Computed values

DFT-r2SCAN gives tetragonal Ti₂Pt₉Cu (space group P4/mmm) a plasma frequency of 4.19 eV, a rms Fermi velocity of 3.49 ×10⁵ m/s, a resistivity times mean free path of 10.8 ×10⁻¹⁶ Ω m², a lowest plasma frequency of 3.81 eV, a highest plasma frequency of 4.37 eV and a resistivity times mean free path along best axis of 9.59 ×10⁻¹⁶ Ω m².

r2SCAN+rVV10 predicts that monoclinic Rb₂AuCdO (space group P2₁/m) has a formation energy of -0.72 eV/atom.

DFT-r2SCAN gives Hg3ZrS2F6 (space group P-3m1) a quadrupole coupling size (S) of 9.52 MHz, a highest NQR line (S) of 4.76 MHz, a field gradient Vzz (F) of 2.94 ×10²¹ V/m² and a field gradient's asymmetry (F) of 0.80.

r2SCAN shifted to the HSE06 gap predicts that monoclinic Sr₂CmOsO₆ (space group P2₁/c) has a refractive index at 589 nm (at 15° from a) of 2.41, a refractive index at 589 nm (at 20° from c) of 2.42 and a refractive index at 589 nm (along b) of 2.43.

DFT-r2SCAN gives tetragonal CaMgIrGe₂ (space group I4̄m2) a permittivity at 633 nm (ε1) of 2.8 and a permittivity at 633 nm (ε2) of 12.

r2SCAN+rVV10 with HSE06 band edges gives tetragonal Ba₂CaWO₆(110) with a tetragonal Sr₂ZnN₂(001) overlayer a valence offset (film less substrate) of 2.70 eV and a conduction offset (film less substrate) of 0.07 eV.

DFT-r2SCAN gives monoclinic Li₂CuAsS₄ (space group Pc) a volume of 19.6 Å³/atom.

DFT-r2SCAN predicts that monoclinic TaW (space group P2₁/m) has a bulk modulus of 256 GPa.

DFT-PBEsol gives V2Se3 (space group R-3c) (remark: not the ground state; doubtful) a lowest optical phonon at the zone centre (negative if imaginary) of 92.42 cm⁻¹.

DFT-r2SCAN predicts that monoclinic La₂Ni₂Zn (space group C2/c) has a mean Bader charge (La) of 1.15 e, a mean Bader charge (Ni) of -0.87 e and a mean Bader charge (Zn) of -0.55 e.

DFT-r2SCAN gives tetragonal TiNbMnRh (space group P4mm) a permittivity at 633 nm (ε1) of -2.0 and a permittivity at 633 nm (ε2) of 30.

DFT-r2SCAN predicts that trigonal LaSnSbO₆ (space group P312) has a volume of 14.3 Å³/atom.

r2SCAN with HSE06 band edges gives hydrogen at an interstitial site in monoclinic BiSb₃O₉ (space group P2₁/m) (in equilibrium with the phases into which the crystal would decompose) (remark: further charges may be stable) a formation energy with Fermi level at valence band top (charge +1) of -2.40 eV.

r2SCAN with spin–orbit coupling gives monoclinic trirubidium hydrogen diselenate (Rb₃HSe₂O₈) (space group C2/m) a valence spin splitting of 0.00 meV, a valence spin splitting coefficient α of 0.00 eV Å, a conduction spin splitting of 0.00 meV and a conduction spin splitting coefficient α of 0.00 eV Å.

DFT-r2SCAN predicts that orthorhombic ordered Hf₀.₂₅Ti₀.₇₅ (space group Pmmn) has a mean Bader basin volume (Hf) of 25.3 Å³ and a mean Bader basin volume (Ti) of 16.3 Å³.

DFT-HSE06 gives triclinic C₃BiH₉ (space group P1̄) a calculated least direct gap of 4.58 eV, a calculated band gap with spin-orbit coupling of 4.40 eV and a calculated least direct gap with spin-orbit coupling of 4.45 eV.

r2SCAN+rVV10 gives rhombohedral MgB₉N(0001) on a trigonal MgO₂H₂(0001) substrate a work of separation of 0.53 J/m², a shortest distance across of 2.09 Å and an interface dipole of 2.82 eV.

DFT-HSE06 predicts that CaNi2P2 (space group I4/mmm) has a density of states within about 0.4 eV of the Fermi level of 0.324 states/eV per atom.

DFT-r2SCAN predicts that CaCuGe2O6 (space group C2/c) has an electrons per atom (filled shells, O 2p) of 5.1 and a band centre from the valence band top (filled shells, O 2p) of -4.06 eV.

DFT-HSE06 gives hexagonal PtGeSi (space group P6̄2m) a lowest optical phonon at the zone centre (negative if imaginary) of -95.53 cm⁻¹.

DFT-r2SCAN predicts that the Fe–Ga antisite pair in tetragonal FeCo₄Ga₃ (space group P4/mmm) (charge: 0) has an energy to exchange two nearby atoms of 0.39 eV.

r2SCAN+rVV10 gives monoclinic LaAcCuSe₄ (space group P2₁/m) a calculated band gap of 0.00 eV.

DFT-r2SCAN predicts that RbSbTeO6 (space group Imma) has a density of 5.42 g/cm³, an energy above competing phases of -87 meV/atom and a cohesive energy of 4.03 eV/atom.

DFT-PBEsol gives neutral hydrogen at an interstitial site in tetragonal IrNi₈ (space group I4/mmm) (27-atom cell, Ni-rich) a formation energy of 0.04 eV.